r2SCAN+rVV10 gives KNb3O8 (space group Pmmn) a cell volume (24 atoms) of 368.6 Å³.
r2SCAN+rVV10 gives BN (space group F-43m) a unit cell volume (Z = 4) of 46.96 Å³ and a volume per atom of 5.870 Å³.
vdW-DF-C09 gives cubic WO3 a unit cell volume (Z = 1) of 55.52 Å³.
optB86b-vdW gives IrRu (space group C2/m) a conventional cell volume (8 atoms) of 111.5 Å³.
DFT-r2SCAN gives LiSiB (space group F-43m) a volume of the conventional unit cell of 133.7 Å³ and a number of atoms in the cell of 12.
DFT-r2SCAN predicts that ScMg3B8 (space group P6/mmm) has a volume of the unit cell of 115.8 Å³ and a number of atoms in the cell of 12.
DFT-r2SCAN predicts that NaLuSe2 (space group R-3m) has a unit cell volume (hexagonal axes, Z = 3) of 294.2 Å³ and a volume per atom of 24.52 Å³.
r2SCAN+rVV10 predicts that Li2MnZr2Br12 (space group P-31m) has a unit-cell volume of 479.1 Å³ and a number of formula units Z of 1.
DFT-HSE06 predicts that FeSn4 (space group I4/mmm) has a cell volume V of 224.6 Å³ and a number of formula units Z of 2.
optB86b-vdW predicts that In2PSb (space group C2/m) has a cell volume (8 atoms) of 196.5 Å³ and a volume per atom of 24.56 Å³.
PBE+D3(BJ) predicts that Mo2V2S7Se (space group P3m1) has a unit cell volume of 206.8 Å³ and a number of formula units Z of 1.
DFT-r2SCAN predicts that SrYNpO6 (space group P-31c) has a cell volume V of 291.1 Å³, a number of atoms in the cell of 18 and a volume per atom of 16.17 Å³.
r2SCAN+SOC predicts that NbMoRuC (space group P-6m2) has a unit-cell volume (Z = 2) of 106.6 Å³.
DFT-r2SCAN predicts that Hf2Nb2Cu (space group I4/mmm) has a unit cell volume of 182.6 Å³, a number of atoms in the cell of 10 and a volume per atom of 18.26 Å³.
DFT-r2SCAN predicts that ordered Sn0.5Ge1.5Pb (space group I-4m2) has a volume of the conventional unit cell (12 atoms) of 371.9 Å³.
r2SCAN+U predicts that FeAl(PO4)2 (space group C2) has a unit cell volume (24 atoms) of 361.9 Å³.
r2SCAN+rVV10 gives Ru2InSb5 (space group P21) a cell volume of 1942 Å³, a number of atoms in the cell of 80 and a volume per atom of 24.28 Å³.
DFT (LDA) predicts that MgGeO2 (space group Amm2) has a unit-cell volume (8 atoms) of 90.97 Å³.
r2SCAN+rVV10 gives Cs3Rb2Cl3F2 (space group I4/mmm) a cell volume (Z = 2) of 704.8 Å³.
PET-OMat-S (machine-learned potential) predicts that ordered CsCdCl1.5I1.5 (space group P-4m2) has a conventional cell volume of 374.9 Å³ and a number of atoms in the cell of 10.
HSE12 gives PtIn2SnO6 (space group R3) a conventional cell volume (hexagonal axes) of 377.8 Å³ and a number of formula units Z of 3.
DFT-PBEsol predicts that CoNiSi2 (space group P21) has a unit cell volume (Z = 2) of 86.29 Å³.
DFT-PBEsol predicts that ScAu2Sb (space group I4/mmm) has a volume of the unit cell (8 atoms) of 154.4 Å³.
DFT-r2SCAN predicts that RhIrAl2 (space group Fm-3m) has a volume of the conventional unit cell of 213.0 Å³ and a number of formula units Z of 4.
DFT-PBEsol gives Cs2PbClI5 (space group I4mm) a volume of the unit cell (Z = 2) of 756.7 Å³ and a volume per atom of 42.04 Å³.
DFT-r2SCAN gives Ca2Au2AsP (space group C2/m) a volume of the conventional unit cell of 518.3 Å³ and a number of formula units Z of 4.
DFT-PBEsol gives Hf2TiCoV4Ge4 (space group Amm2) a cell volume V of 364.7 Å³ and a number of atoms in the cell of 24.
DFT-r2SCAN gives VMoB2 (space group Amm2) a cell volume of 77.20 Å³ and a number of formula units Z of 2.
PET-OMAD-S (machine-learned potential) gives trigonal Mg3As2 a unit cell volume (5 atoms) of 104.9 Å³.
DFT-r2SCAN predicts that AcCu2GeSi (space group I4mm) has a unit cell volume (Z = 2) of 186.5 Å³.
DFT-PBE predicts that SrZrO3 (space group Imma) has a volume of the unit cell (20 atoms) of 284.2 Å³ and a volume per atom of 14.21 Å³.
HSEsol gives CsPtBS3 (space group Cmcm) a conventional cell volume (Z = 4) of 619.2 Å³.